Task: estimate the r2SCAN result for Cd2Ti2N (space group P-3m1).
Answer: conventional cell volume 77.35 Å³ and number of atoms in the cell 5

Q: What does r2SCAN give for VCrNa2Se4 (space group P2/m)?
A: The conventional cell volume is 166.8 Å³ and the number of formula units Z is 1.

Task: estimate the PBEsol result for RhCo5Mn2Ti8 (space group I4/mmm).
Answer: conventional cell volume (32 atoms) 411.1 Å³ and volume per atom 12.85 Å³

Q: What does r2SCAN+U give for FeLiI4 (space group P-42c)?
A: The conventional cell volume is 490.6 Å³ and the number of atoms in the cell is 12.

Q: What does PBE give for Ba2YCu4O8 (space group Cmmm)?
A: The conventional cell volume (30 atoms) is 415.2 Å³.

Q: What does PBE+D3 give for Cu3MgO6H6Cl2 (space group P-3m1)?
A: The conventional cell volume (Z = 1) is 192.8 Å³.

Task: estimate the PET-OMat-S (machine-learned potential) result for ordered InSb0.5As0.5 (space group I-42m).
Answer: conventional cell volume 1055 Å³, number of atoms in the cell 32 and volume per atom 32.96 Å³

Q: What does PBEsol give for AgZnSn (space group P63mc)?
A: The conventional cell volume (6 atoms) is 134.1 Å³.

Task: estimate the PBEsol result for SnSr3Te4 (space group Pm-3m).
Answer: conventional cell volume 281.2 Å³, number of atoms in the cell 8 and volume per atom 35.15 Å³

Task: estimate the WC result for PbTi4SiN2 (space group P2/m).
Answer: conventional cell volume (8 atoms) 110.2 Å³

Task: estimate the PBEsol result for TiCo (space group P4/nmm).
Answer: conventional cell volume 51.93 Å³, number of formula units Z 2 and volume per atom 12.98 Å³

Q: What does HSE06 give for SnBeAg2Se4 (space group I-42m)?
A: The conventional cell volume (16 atoms) is 392.5 Å³.

Q: What does SOGGA give for MgSrSb (space group I4/mmm)?
A: The conventional cell volume is 343.3 Å³, the number of atoms in the cell is 12 and the volume per atom is 28.60 Å³.

Task: estimate the r2SCAN+rVV10 result for GaNi6Ta (space group P-6m2).
Answer: conventional cell volume (8 atoms) 91.38 Å³

Task: estimate the r2SCAN result for MgPdSr (space group P-6m2).
Answer: conventional cell volume (Z = 1) 80.94 Å³

Task: estimate the PBE result for La5Fe2Co17 (space group R-3m).
Answer: conventional cell volume (hexagonal axes, 72 atoms) 1085 Å³ and volume per atom 15.07 Å³